Computed values

Formula  Space group  Functional  Result  experiment
Ni  R-3m  r²SCAN  energy above the convex hull 20 meV/atom; cohesive energy E_c 4.63 eV atom⁻¹; density of states at the Fermi level 0.88 per eV per atom; γ_band 2.08 mJ/(mol K²); volumetric mass density 9.23 g/cc  Ni (Fm-3m): cohesive energy = 4.44 eV per atom (extrapolated to 0 K), Sommerfeld coefficient = 7.28 mJ/(mol K²) (low temperature); Ni (fcc, Fm-3m): density = 8.9 g/cm³ (298 K)
La₅Se₆  C2/m  r²SCAN+rVV10  energy above the convex hull 38 meV/atom; cohesive energy E_c 5.67 eV atom⁻¹; density of states at the Fermi level 0.49 per eV per atom; γ_band 12.8 mJ/(mol K²); volumetric mass density 5.81 g/cc  -
Ba2SiTe2Se2  P21/m  r²SCAN+rVV10  vibrational entropy at 50 K 59.5 J/(mol K); vibrational entropy at 100 K 136.5 J/(mol K); vibrational entropy at 200 K 236.6 J/(mol K); vibrational entropy at 298 K 301.0 J/(mol K); vibrational entropy at 600 K 420.0 J/(mol K); vibrational entropy at 1000 K 508.2 J/(mol K)  -
Ba3InHf2O9  P-3m1  r²SCAN  energy above the convex hull 45 meV/atom; cohesive energy E_c 6.23 eV atom⁻¹; density of states at the Fermi level 0.50 per eV per atom; γ_band 17.8 mJ/(mol K²); volumetric mass density 7.66 g/cc; DFT+SOC formation energy -3.104 eV atom⁻¹  -